Within r2SCAN, HfTaTi2N4 in I-4m2 is found to have a volume of the unit cell (Z = 2) of 165.6 Å³. Within PBEsol, Ti6PtAl2 in P-62m is found to have a cell volume of 147.8 Å³ and a number of formula units Z of 1. TaW3Mo4 in Pmmm was studied in r2SCAN, where its cell volume (Z = 1) equals 127.8 Å³. blue gold (AuIn₂) was studied in r²SCAN+D3, where its volume of the conventional unit cell equals 278.0 Å³ and its number of atoms in the cell equals 12. AlB2-type ScB2 in P6/mmm was studied in PBE, where its cell volume equals 30.12 Å³ and its number of formula units Z equals 1. Within r2SCAN, Ti2MoSi2N6 in P-3m1 is found to have a unit-cell volume (Z = 1) of 114.5 Å³ and a volume per atom of 10.41 Å³. Within SOGGA11, monoclinic Ni₄InSb in C2/m is found to have a unit-cell volume (Z = 2) of 181.9 Å³. Sr3WO6 in P21/c was studied in HSE06, where its cell volume equals 294.2 Å³ and its number of atoms in the cell equals 20.